Computed values

[r2SCAN] rhombohedral Bi16Sc15TaO48 [R3, No. 146]: unit-cell volume (hexagonal axes) = 3295 Å³, number of atoms in the cell = 240, volume per atom = 13.73 Å³
[PBEsol] A15 V3Sn: conventional cell volume (Z = 2) = 117.6 Å³
[PBEsol] rhombohedral Cd2AsI [R3m, No. 160]: volume of the conventional unit cell (hexagonal axes, 12 atoms) = 391.8 Å³
[r2SCAN] VWMo [Fmm2]: unit cell volume (12 atoms) = 179.2 Å³
[LAK] monoclinic Ba2ZnV2O8 [P2_1/c, No. 14]: cell volume V (52 atoms) = 809.6 Å³
[HSE06] monoclinic Sr4Ni4Sn7Si [Cm, No. 8]: unit cell volume = 750.8 Å³, number of formula units Z = 2
[PBEsol] rhombohedral Pb2Hg2Se3Te [R3m, No. 160]: cell volume (hexagonal axes) = 830.9 Å³, number of atoms in the cell = 24
[rSCAN] monoclinic SrRuO3 [P2_1/m, No. 11]: cell volume V = 125.5 Å³, number of formula units Z = 2
[PBE] monoclinic KCu3S2 [C2/m, No. 12]: cell volume V (24 atoms) = 440.4 Å³
[HSE06] Ba2ZrFeO6 [Fm-3m]: unit cell volume = 535.8 Å³, number of formula units Z = 4, volume per atom = 13.39 Å³
[r2SCAN+rVV10] tetragonal Sc11Ge10 [I4/mmm, No. 139]: cell volume V = 1601 Å³, number of formula units Z = 4, volume per atom = 19.06 Å³
[PBEsol] hexagonal Er3AuGeS7 [P6_3, No. 173]: cell volume (24 atoms) = 471.4 Å³, volume per atom = 19.64 Å³
[LDA] hexagonal Ta4ZnC2S [P-6m2, No. 187]: conventional cell volume = 106.7 Å³, number of formula units Z = 1
[r2SCAN] hexagonal CeMgRh [P-62m, No. 189]: unit-cell volume = 195.2 Å³, number of atoms in the cell = 9, volume per atom = 21.69 Å³
[r2SCAN] langbeinite-type K2Mg2Be3F12: conventional cell volume (76 atoms) = 956.8 Å³
[PET-OMat-S (machine-learned potential)] rock-salt SrO: volume of the unit cell (Z = 4) = 140.9 Å³
[HSE06] monoclinic LaAg3Al [Cm, No. 8]: unit cell volume (Z = 2) = 218.1 Å³
[rVV10] tetragonal Ag2In2SnSb [P-4m2, No. 115]: volume of the unit cell = 160.9 Å³, number of formula units Z = 1
[PBEsol] Bi-II: volume of the unit cell (4 atoms) = 129.1 Å³
[PW91] Re2MoO9 [Cmmm]: unit cell volume (Z = 2) = 362.5 Å³
[PBEsol] tetragonal NdBi2O4I [P4/mmm, No. 123]: volume of the unit cell = 147.9 Å³, number of atoms in the cell = 8
[r2SCAN+U] monoclinic MnHPO4 [C2/c, No. 15]: conventional cell volume = 302.4 Å³, number of atoms in the cell = 28, volume per atom = 10.80 Å³
[HSE06] rhombohedral Lu2In2S [R-3m, No. 166]: conventional cell volume (hexagonal axes, Z = 3) = 372.5 Å³, volume per atom = 24.83 Å³
[r2SCAN] monoclinic CaTaO2N [Cc, No. 9]: unit cell volume (20 atoms) = 250.8 Å³
[SevenNet-l3i5 (machine-learned potential)] rhombohedral Mg4ZnSeTe4 [R3m, No. 160]: unit-cell volume (hexagonal axes, 30 atoms) = 958.2 Å³
[r2SCAN+rVV10] tetragonal K2Ba2Te3 [P4/nmm, No. 129]: volume of the conventional unit cell (Z = 2) = 580.4 Å³
[PBEsol] hexagonal Ti5Nb [P-62m, No. 189]: cell volume (Z = 1) = 101.6 Å³
[HSE06] Zr3TiN2 [Amm2]: volume of the unit cell (12 atoms) = 179.5 Å³
[optB88-vdW] tetragonal CaPbB4C4 [I422, No. 97]: unit cell volume (Z = 2) = 231.9 Å³
[HSE06+D3] Sr2Sn [Pnma]: cell volume = 425.3 Å³, number of formula units Z = 4
[PET-OMat-S (machine-learned potential)] rhombohedral MgMnRu2 [R-3m, No. 166]: cell volume V (hexagonal axes) = 165.7 Å³, number of atoms in the cell = 12
[PET-OMat-S (machine-learned potential)] cubic ScRh3 [Pm-3m, No. 221]: cell volume V (Z = 1) = 60.52 Å³